Simulation summary

compound  symmetry  method  result
MoScCa2O6  C2/m  PBEsol+DMFT  γ 25.57 mJ/(mol K²)
YRhH6  R-3m  DFT (PBEsol)  lowest ω_opt(Γ) (< 0 if imaginary) 76.50 cm-1; linear CTE α_avg (300 K) 14.84 ppm/K; CTE perpendicular to c at room temperature 27.39 ppm/K; linear thermal expansivity along c at room temperature -10.27 ppm/K; Grüneisen coefficient at a temperature of 300 K 1.509; CP(T = 300 K) 95.20 J/(mol K)
CoSc3Hf3Sb2  P-62m  PBEsol+DMFT  γ 34.632 mJ/(mol K²)
La2Be2O5  C2/c  r2SCAN meta-GGA  vib. entropy (50 K) 12.6 J/(mol K); vib. entropy (100 K) 44.1 J/(mol K); vib. entropy (200 K) 108.0 J/(mol K); vib. entropy (298 K) 164.7 J/(mol K); vib. entropy (600 K) 293.4 J/(mol K); vib. entropy (1000 K) 401.4 J/(mol K)
La5Ge3S  P63/mcm  r2SCAN meta-GGA  E above hull 56 meV per atom; cohesive energy 5.05 eV per atom; DOS at the Fermi level 0.52 per eV per atom; unrenormalised electronic heat capacity coefficient 11.07 mJ/(mol K²); crystal density 6.12 g/cc
Ti6RuTe2  P-62m  r2SCAN meta-GGA  E above hull 110 meV per atom; cohesive energy 4.80 eV per atom; DOS at the Fermi level 0.85 per eV per atom; unrenormalised electronic heat capacity coefficient 18.09 mJ/(mol K²); crystal density 6.66 g/cc; formation enthalpy with spin-orbit coupling -0.471 eV per atom
Nb2YbLiO6F  I-4m2  r2SCAN meta-GGA  E above hull 90 meV per atom; cohesive energy 6.19 eV per atom; DOS at the Fermi level 0.51 per eV per atom; unrenormalised electronic heat capacity coefficient 13.1 mJ/(mol K²); crystal density 5.51 g/cc; formation enthalpy with spin-orbit coupling -3.062 eV per atom
IrRhTi2  Cmmm  r2SCAN meta-GGA  E above hull 25 meV per atom; cohesive energy 6.35 eV per atom; DOS at the Fermi level 1.06 per eV per atom; unrenormalised electronic heat capacity coefficient 10.00 mJ/(mol K²); crystal density 10.97 g/cc; formation enthalpy with spin-orbit coupling -0.868 eV per atom
V2CIn  P63/mmc  PBEsol+DMFT  γ 6.936 mJ/(mol K²)
CaIr2O5  P42/mnm  PET-OMat, harmonic, on a structure that the potential relaxed and DFT didn't  first phononic band gap edge ratio from a machine-learned interatomic potential (upper/lower, 1 when there is no gap) 1.1; ZPE (MLIP) 67.3 meV per atom; vibrational contribution to the entropy at T = 298 K (ML potential) 150.4 J/(mol K)
TaTl2Na3Se6  C2/m  r²SCAN+rVV10  E above hull 23 meV per atom; cohesive energy 3.60 eV per atom; DOS at the Fermi level 0.13 per eV per atom; unrenormalised electronic heat capacity coefficient 3.6 mJ/(mol K²); crystal density 6.38 g/cc; formation enthalpy with spin-orbit coupling -0.860 eV per atom
HfTa4Nb2  Ama2  r2SCAN meta-GGA  E above hull 86 meV per atom; cohesive energy 7.21 eV per atom; DOS at the Fermi level 0.64 per eV per atom; unrenormalised electronic heat capacity coefficient 10.57 mJ/(mol K²); crystal density 13.68 g/cc; formation enthalpy with spin-orbit coupling 0.078 eV per atom